Simulation summary

formula & symmetry & theory & remark & result \\
\hline
FeSi$_{8}$As$_{7}$S$_{8}$ & P1 & r2SCAN+rVV10 & the magnetic order is undecided & total spin moment per formula unit 3.00 μB \\
NiTiF$_{6}$ & Fm-3m & B3LYP & other calculations of this phase find no net moment & total spin moment 2.0 μB/formula unit \\
ErZrC4 & Pmmm & GGA-PBEsol & another spin order may be lower & magnetic moment 2.38 μB per formula unit \\
RaCu$_{2}$O$_{3}$ & Cmmm & r2SCAN+U & - & total magnetic moment 0.00 μB/formula unit \\
Li$_{3}$ScP$_{2}$ & P-3m1 & r2SCAN meta-GGA & - & total spin moment 0.00 μB/formula unit \\
Ca$_{2}$SnPF$_{3}$ & P-3m1 & r2SCAN meta-GGA & - & M$_{tot}$ 0.00 μB per formula unit \\
ScGa & Pm-3m & r2SCAN meta-GGA & - & magnetic moment 0.00 μB/formula unit \\
Rb$_{2}$SrU$_{2}$S$_{7}$ & I4/mmm & r2SCAN+rVV10 & - & net moment per formula unit 0.00 μB \\
Ho$_{2}$Ni$_{3}$Ir & R-3m & r2SCAN meta-GGA & 4f moments left out & net magnetic moment 0.00 μB/formula unit \\
RuCo$_{4}$NiGa$_{2}$ & R-3m & GGA-PBEsol & another spin order may be lower & magnetic moment 6.84 μB per formula unit \\
W3FeB8 & P3m1 & DFT-LDA & another spin order may be lower & M$_{tot}$ 1.21 μB per formula unit \\
CrPt$_{9}$Sn$_{2}$ & P4/mmm & r2SCAN meta-GGA & - & net moment 3.23 μB/formula unit \\